Calculated properties

Au8Sb (space group I4/mmm) by r2SCAN meta-GGA → imaginary part of the interband dielectric function at 0.5 eV 94, imaginary part of the interband dielectric function at 0.75 eV 84, imaginary part of the interband dielectric function at 1 eV 64, imaginary part of the interband dielectric function at 1.25 eV 33, imaginary part of the interband dielectric function at 1.5 eV 22, imaginary part of the interband dielectric function at 2 eV 12
PbSe3 (space group Pnma) by r²SCAN+rVV10 → imaginary part of the interband dielectric function at 3 eV 11, imaginary part of the interband dielectric function at 5 eV 8.2
rhombohedral CaMgAg$_{4}$Al$_{2}$ intermetallic (space group R$\bar{3}$m, No. 166) by r2SCAN meta-GGA → imaginary part of the interband dielectric function at 0.5 eV 57, imaginary part of the interband dielectric function at 0.75 eV 35, imaginary part of the interband dielectric function at 1 eV 25, imaginary part of the interband dielectric function at 1.25 eV 22, imaginary part of the interband dielectric function at 1.5 eV 20, imaginary part of the interband dielectric function at 2 eV 9.6
monoclinic lanthanum silicide LaSi$_{2}$ (space group C2/m, No. 12) by r2SCAN meta-GGA → imaginary part of the interband dielectric function at 0.5 eV 57, imaginary part of the interband dielectric function at 0.75 eV 46, imaginary part of the interband dielectric function at 1 eV 41, imaginary part of the interband dielectric function at 1.25 eV 27, imaginary part of the interband dielectric function at 1.5 eV 20, imaginary part of the interband dielectric function at 2 eV 15
trigonal Zr$_{2}$CuAuGa$_{2}$ intermetallic (space group P3m1, No. 156) by r2SCAN meta-GGA → imaginary part of the interband dielectric function at 0.5 eV 2.1, imaginary part of the interband dielectric function at 0.75 eV 32, imaginary part of the interband dielectric function at 1 eV 31, imaginary part of the interband dielectric function at 1.25 eV 19, imaginary part of the interband dielectric function at 1.5 eV 24, imaginary part of the interband dielectric function at 2 eV 24
orthorhombic YPd$_{6}$Zn$_{6}$ intermetallic (space group Immm, No. 71) by r2SCAN meta-GGA → imaginary part of the interband dielectric function at 3 eV 11, imaginary part of the interband dielectric function at 5 eV 4.9
Zr4PdAs (space group P4/mcc) by r2SCAN meta-GGA → imaginary part of the interband dielectric function at 0.5 eV 69, imaginary part of the interband dielectric function at 0.75 eV 61, imaginary part of the interband dielectric function at 1 eV 52, imaginary part of the interband dielectric function at 1.25 eV 34, imaginary part of the interband dielectric function at 1.5 eV 27, imaginary part of the interband dielectric function at 2 eV 23
RhIr5 (space group Cmmm) by r2SCAN meta-GGA → imaginary part of the interband dielectric function at 3 eV 17, imaginary part of the interband dielectric function at 5 eV 5.1
YbAuGaAl₂ (space group No. 107) by r2SCAN meta-GGA → imaginary part of the interband dielectric function at 0.5 eV 95, imaginary part of the interband dielectric function at 0.75 eV 44, imaginary part of the interband dielectric function at 1 eV 16, imaginary part of the interband dielectric function at 1.25 eV 14, imaginary part of the interband dielectric function at 1.5 eV 19, imaginary part of the interband dielectric function at 2 eV 18
orthorhombic ZrTaNi$_{2}$ intermetallic (space group Amm2, No. 38) by r2SCAN meta-GGA → imaginary part of the interband dielectric function at 3 eV 18, imaginary part of the interband dielectric function at 5 eV 13
Ag5SF4 (space group I4/m) by r2SCAN meta-GGA → imaginary part of the interband dielectric function at 3 eV 1.5, imaginary part of the interband dielectric function at 5 eV 3.0
tetragonal BaAuAl intermetallic (space group P4/nmm, No. 129) by r2SCAN meta-GGA → imaginary part of the interband dielectric function at 0.5 eV 29, imaginary part of the interband dielectric function at 0.75 eV 22, imaginary part of the interband dielectric function at 1 eV 22, imaginary part of the interband dielectric function at 1.25 eV 22, imaginary part of the interband dielectric function at 1.5 eV 17, imaginary part of the interband dielectric function at 2 eV 19